First-principles data

Cu₂GaSe₃ [No. 44] | r2SCAN | absolute value of eQV_zz/h at the gallium nucleus 10.2 MHz | highest nuclear quadrupole resonance frequency of gallium 5.45 MHz
TiCuSb [No. 139] | r2SCAN | absolute value of eQV_zz/h at the copper nucleus 14.5 MHz | highest nuclear quadrupole resonance frequency of copper 7.43 MHz | zz component of the Sb electric-field-gradient tensor in its principal axis system 6.03 ×10²¹ V/m² | EFG asymmetry parameter η at the Sb site 0.00 | absolute value of eQV_zz/h at the antimony nucleus 79.2 MHz | highest nuclear quadrupole resonance frequency of antimony 23.8 MHz
ScHf₆N [No. 15] | r2SCAN | absolute value of eQV_zz/h at the nitrogen nucleus 0.222 MHz | highest nuclear quadrupole resonance frequency of nitrogen 0.178 MHz
SrPd₃In₃ [No. 176] | r2SCAN | absolute value of eQV_zz/h at the palladium nucleus 158 MHz | highest nuclear quadrupole resonance frequency of palladium 47.3 MHz | zz component of the In electric-field-gradient tensor in its principal axis system 14.8 ×10²¹ V/m² | EFG asymmetry parameter η at the In site 0.34 | absolute value of eQV_zz/h at the indium nucleus 276 MHz | highest nuclear quadrupole resonance frequency of indium 45.5 MHz